Formula	Space group	System	Theory	Remark	Result
CaAu6Zn6	C2/m	neutral Zn vacancy (site 1 of 2), 26-atom cell	HSE	-	density of states within about 0.4 eV of the Fermi energy 0.263 states/eV per atom
PdSe$_2$O$_5$	C2/c	interstitial Cu atom, in equilibrium with the phases into which the crystal would decompose	r2SCAN+rVV10 with HSE06 band edges	further charges may be stable	charge-state +1 formation energy (E$_F$ at the VB maximum) 0.58 eV; charge-state 0 formation energy (E$_F$ at the VB maximum) 2.59 eV
Eu$_2$SiO$_4$(CO$_3$)	P-1	-	r²SCAN	-	average electron effective mass 34.00 m_0
monoclinic ZrO$_2$	P2$_1$/c	Sc–La complex ($\mathrm{Sc_{Zr}}$–$\mathrm{La_{Zr}}$)	HSE	-	metastable trap level E$_t$ − E$_v$ (2-/1-) 1.25 eV; metastable trap depth E$_c$ − E$_t$ (2-/1-) 3.96 eV
In$_5$S$_4$	Pa-3	-	r2SCAN+rVV10	-	energy above the convex hull 94 meV atom⁻¹; cohesive energy E$_c$ 3.37 eV/atom; ρ 4.85 g/cm³
Al (110)/YB$_4$ (100), fit 2	-	-	r2SCAN+rVV10	-	W$_{sep}$ 2.47 J/m2; minimum interfacial distance 2.07 angstrom; Φ(film) − Φ(substrate) 0.567 eV
TiNbMo$_2$	P4/mmm	-	r²SCAN	-	bulk resistivity times mean free path along the axis where the product is largest 5.01 ×10⁻¹⁶ Ω m²
GeF$_3$	Fm-3m	n-type conduction	r2SCAN + spin-orbit coupling	-	S (600 K, doping 1e+18 cm⁻³) -621 uV/K; S (600 K, doping 1e+19 cm⁻³) -424 uV/K; S (600 K, doping 1e+20 cm⁻³) -231 uV/K; S (600 K, doping 1e+21 cm⁻³) -79 uV/K